First-principles data

Task: estimate the r2SCAN result for CaCu2AgAl2 (space group #65).
Answer: unit-cell volume (12 atoms) 206.8 Å³ and volume per atom 17.23 Å³

Q: What does PBEsol give for ordered CdSe0.5Te0.5 (space group #156)?
A: The unit-cell volume is 254.2 Å³ and the number of atoms in the cell is 8.

Q: What does rev-vdW-DF2 give for SnGeSe2 (space group #8)?
A: The unit-cell volume is 813.0 Å³ and the number of formula units Z is 8.

Q: What does PBEsol give for Pd2PtAl3 (space group P4/mmm)?
A: The unit-cell volume (6 atoms) is 84.99 Å³ and the volume per atom is 14.17 Å³.

Task: estimate the SevenNet-0 (machine-learned potential) result for MgLaInO4 (space group I4mm).
Answer: unit-cell volume 182.5 Å³ and number of atoms in the cell 14

Task: estimate the r2SCAN result for Au3Pb (space group I4/mmm).
Answer: unit-cell volume 162.9 Å³, number of atoms in the cell 8 and volume per atom 20.36 Å³

Task: estimate the CHGNet 0.3.0 (machine-learned potential) result for TiIrO4 (space group I-4m2).
Answer: unit-cell volume (12 atoms) 144.4 Å³ and volume per atom 12.04 Å³

Q: What does PBEsol give for HfZr2CN2 (space group #12)?
A: The unit-cell volume (Z = 4) is 287.3 Å³ and the volume per atom is 11.97 Å³.

Q: What does r2SCAN give for KMgCuSe2 (space group #13)?
A: The unit-cell volume is 263.9 Å³ and the number of formula units Z is 2.

Task: estimate the r²SCAN+U+rVV10 result for CsPbCrCl6 (space group #149).
Answer: unit-cell volume 305.4 Å³ and number of formula units Z 1

Task: estimate the vdW-DF-cx result for ZnGeN2 (space group #187).
Answer: unit-cell volume 50.50 Å³ and number of formula units Z 1

Task: estimate the rev-vdW-DF2 result for K2O2 (space group #64).
Answer: unit-cell volume (16 atoms) 301.6 Å³ and volume per atom 18.85 Å³